DFT results

* melt-quenched amorphous Nb₂₈.₅₇O₇₁.₄₃, Sb_Nb defect, mean over sites, Fermi level at the valence band's top, against rhombohedral Sb and bcc Nb: DFT-r2SCAN (remark: the same calculation in HSE06 failed its lab check; a learned potential made the glass) formation energy in charge state +1 4.99 eV, formation energy in charge state 0 5.21 eV, formation energy in charge state -1 8.31 eV, formation energy in charge state -2 9.93 eV
* melt-quenched amorphous O₆₀Sr₂₀Ti₂₀, Ta_Ti defect, mean over sites, Fermi level at the valence band's top, against bcc Ta and ω-Ti: DFT-r2SCAN (remark: the same calculation in HSE06 failed its lab check; a learned potential made the glass) formation energy in charge state +1 -1.61 eV, formation energy in charge state 0 1.62 eV, formation energy in charge state -1 5.05 eV
* melt-quenched amorphous Hf₁₈.₁₈N₁₈.₁₈O₄₅.₄₅Si₁₈.₁₈, C_N defect, mean over sites, Fermi level at the valence band's top, against graphite and N2 molecules: DFT-r2SCAN (remark: the same calculation in HSE06 failed its lab check in oxides; a learned potential made the glass) formation energy in charge state +2 2.58 eV, formation energy in charge state +1 3.37 eV, formation energy in charge state 0 4.23 eV, formation energy in charge state -1 5.44 eV
* amorphous ZrSiO4, interstitial Ag, mean over sites, Fermi level at the valence band's top, against fcc Ag: DFT-r2SCAN (remark: the same calculation in HSE06 failed its lab check; a learned potential made the glass) formation energy in charge state +2 -1.68 eV, formation energy in charge state +1 -1.63 eV, formation energy in charge state 0 2.15 eV, formation energy in charge state -1 5.85 eV
* melt-quenched amorphous O₆₀Y₄₀, Niᵢ defect, mean over sites, Fermi level at the valence band's top, against fcc Ni: DFT-r2SCAN (remark: the same calculation in HSE06 failed its lab check; a learned potential made the glass) formation energy in charge state +3 -2.95 eV, formation energy in charge state +2 -2.54 eV, formation energy in charge state +1 -0.77 eV, formation energy in charge state 0 1.81 eV
* melt-quenched amorphous Al₁₈.₁₈O₆₃.₆₄Zr₁₈.₁₈, N_O defect, mean over sites, Fermi level at the valence band's top, against N2 molecules and O2 molecules: DFT-r2SCAN (remark: the same calculation in HSE06 failed its lab check; a learned potential made the glass) formation energy in charge state +1 3.94 eV, formation energy in charge state 0 5.38 eV, formation energy in charge state -1 6.52 eV
* amorphous ZnSnO3, O vacancy, mean over sites, Fermi level at the valence band's top, against O2 molecules: DFT-HSE06 (remark: this method failed its lab check; a learned potential made the glass; only 1 of 6 sites gave a value; the carrier often lies away from the defect) formation energy in charge state -1 6.83 eV
* InGaZnO₄ glass, substitutional W impurity at the Ga site (WGa), site-averaged value, EF = Ev, elemental references A2-type (bcc) W and α-Ga: DFT-r2SCAN (remark: the same calculation in HSE06 failed its lab check; a learned potential made the glass) formation energy in charge state +3 -4.66 eV, formation energy in charge state +2 -2.56 eV, formation energy in charge state +1 -1.32 eV
* melt-quenched amorphous O₆₆.₆₇Ti₃₃.₃₃, V_O defect, mean over sites, Fermi level at the valence band's top, against O2 molecules: DFT-r2SCAN (remark: the same calculation in HSE06 failed its lab check; a learned potential made the glass) formation energy in charge state +2 -1.63 eV, formation energy in charge state 0 4.07 eV
* ordered ferroelectric Hf₀.₅Zr₀.₅O₂, neutral V_O defect (on the site with bonds of Zr 2.13, Hf 2.13, Hf 2.25, Zr 2.26 Å), q = 0: CCSD(T) embedded in RPA+ (remark: this method missed its lab check) defect formation energy (reference: ½ O₂, isolated molecule) 6.84 eV
* melt-quenched amorphous Hf₃₃.₃₃O₆₆.₆₇, Kᵢ defect, mean over sites, Fermi level at the valence band's top, against bcc K: DFT-r2SCAN (remark: the same calculation in HSE06 failed its lab check; a learned potential made the glass) formation energy in charge state +1 -2.86 eV, formation energy in charge state 0 1.13 eV
* melt-quenched amorphous N₁₈.₁₈O₄₅.₄₅Si₃₆.₃₆, Ti_Si defect, mean over sites, Fermi level at the valence band's top, against ω-Ti and Si: DFT-r2SCAN (remark: the same calculation in HSE06 failed its lab check in oxides; a learned potential made the glass) formation energy in charge state +1 -0.15 eV, formation energy in charge state 0 -0.46 eV, formation energy in charge state -1 2.72 eV, formation energy in charge state -2 6.83 eV
* amorphous Sc2O3, interstitial C, mean over sites, Fermi level at the valence band's top, against graphite: DFT-r2SCAN (remark: the same calculation in HSE06 failed its lab check; a learned potential made the glass) formation energy in charge state -2 10.04 eV, formation energy in charge state -3 13.64 eV, formation energy in charge state -4 16.58 eV
* melt-quenched amorphous Al₂₅Hf₁₂.₅O₆₂.₅, Nᵢ defect, mean over sites, Fermi level at the valence band's top, against N2 molecules: DFT-HSE06 (remark: this method failed its lab check; a learned potential made the glass) formation energy in charge state +1 1.96 eV, formation energy in charge state 0 3.90 eV, formation energy in charge state -1 6.31 eV, formation energy in charge state -2 9.92 eV, formation energy in charge state -3 12.78 eV